According to r²SCAN, orthorhombic AlAuPd4 (Cmmm, orthorhombic) has an imaginary dielectric function ε_2 (interband only) at 3 eV of 11 and an imaginary dielectric function ε_2 (interband only) at 5 eV of 4.9.